{"compound": "Si₂CN₄ (100) [Aea2]/cobalt (101̄1) [P6₃/mmc] interface, which rearranged", "method": "r2SCAN+rVV10", "remark": "this method missed its lab check", "electronic contribution to the film's out-of-plane dielectric constant": 2.89}
{"compound": "lanthanum zirconate (110) [Fd3̄m]/nickel disilicide (110) [Fm3̄m] interface", "method": "r2SCAN+rVV10", "remark": "this method missed its lab check", "electronic contribution to the film's out-of-plane dielectric constant": 4.49}